Simulation summary

At the r²SCAN+U level, triclinic lanthanum nickel plutonium oxide (La2NiPuO8) (P-1) shows a hole mass (at 24° from the normal to the ac plane) of 2.2 m_e, a hole mass (at 15° from c) of 5.6 m_e and a hole mass (at 19° from a) of 17 m_e. According to HSE06, rhombohedral calcium manganese telluride (CaMnTe2) (R-3m) has a calculated band gap of 1.9 eV. According to PBEsol, a neutral C interstitial defect (C_i) in hexagonal Hf4SiN3 (P6_3/mmc) (pure-element reservoirs, 48-atom supercell) has a defect formation energy of 0.3 eV. At the r²SCAN shifted to the HSE06 gap level, orthorhombic cesium gold fluoride (Cs3Au2F) (Cmcm) shows a calculated onset above band gap of 0.15 eV, an onset of direct absorption at 10 per μm of 3.11 eV, a direct absorption at 589 nm of 0.00 per μm and an efficiency of an ideal solar cell 0.5 μm thick by direct absorption of 8.1 %. At the vdW-DF-C09 level, SnBr2 (P-3m1) shows a volume of 33 Å³ per atom. At the r2SCAN level, cubic intermetallic Ti6AuSn (Pm-3) shows a net moment of 0.0 μB per atom. At the r²SCAN+rVV10 level, monoclinic C17H17NO (P2_1) shows a mean electron mass of 6.40 electron masses. At the PBEsol level, rhombohedral Ta2Nb2SiC2 (R3m) ((0001) biaxial strain, ε = +1.2%) shows a density of states within about 0.2 eV of the Fermi level of 0.567 states/eV per atom and a mean in-plane stress, positive in tension of 3.494 GPa.